{"formula": "TiTeSe", "sg": "P3m1", "xc": "r²SCAN+rVV10", "monolayer strain on release from the crystal [%]": 0.0, "interlayer distance in the bulk crystal [Å]": 6.43, "closest interlayer contact distance [Å]": 3.84}
{"formula": "ordered ScSBr0.5Cl0.5", "sg": "Pmm2", "xc": "r²SCAN+rVV10", "monolayer strain on release from the crystal [%]": -0.2, "interlayer distance in the bulk crystal [Å]": 7.65, "closest interlayer contact distance [Å]": 3.75}
{"formula": "HfNTe", "sg": "Pmmn", "xc": "r²SCAN+rVV10", "monolayer strain on release from the crystal [%]": 0.0, "interlayer distance in the bulk crystal [Å]": 10.09, "closest interlayer contact distance [Å]": 4.27}